[r²SCAN with HSE06 band edges] double perovskite Sr₂DyNbO₆, F(O) defect, atomic position 4e: 0.18, 0.02, 0.27 (remark: further charges may be stable; 4f levels left out): (0/+) CTL above the VBM = 4.22 eV
[r2SCAN] wurtzite ZnO (P63mc), N on O's site next to a vacancy of O: (+/2+) CTL above the VBM = -0.13 eV, (−/+) CTL above the VBM = 1.15 eV